Calculated properties

r2SCAN gives UCe₂S₅ [Pnma, #62] a net magnetic moment of 4.0 μB per formula unit.

r²SCANh gives LuCsO₂ [R3̄m, #166] a net magnetic moment of 0.00 μB per formula unit.

r2SCAN predicts that PbFe₃Ge₂ [P6/mmm, #191] (remark: another spin order may be lower) has a net magnetic moment of 6.30 μB per formula unit.

r2SCAN predicts that Ir₂Sc₂O₇ [Fd3̄m, #227] has a net magnetic moment of 2.00 μB per formula unit.

r²SCAN+rVV10 gives CuLuTe₂ [P3m1, #156] a net magnetic moment of 0.00 μB per formula unit.

r²SCAN+rVV10 predicts that HfBa₂S₅ [P2, #3] has a net magnetic moment of 0.00 μB per formula unit.

r²SCAN+rVV10 predicts that ScGd₃O₆ [Cmc2₁, #36] (remark: the magnetic order is undecided) has a net magnetic moment of 0.00 μB per formula unit.

PBEsol gives Fe₈WMoHf₂ [P3m1, #156] (remark: doubtful; another spin order may be lower) a net magnetic moment of 2.14 μB per formula unit.

r²SCAN+U predicts that MnF₆ [P1̄, #2] has a net magnetic moment of 1.00 μB per formula unit.

HSE12s predicts that Co₂P₂O₇ [C2/m, #12] (remark: other calculations of this phase find no net moment) has a net magnetic moment of 6.00 μB per formula unit.

PBEsol gives Mn4Pt2CuAg [C222] a net magnetic moment of 0.21 μB per formula unit.

r²SCAN+U predicts that Cu2MoO4 [Fddd] has a net magnetic moment of 0.00 μB per formula unit.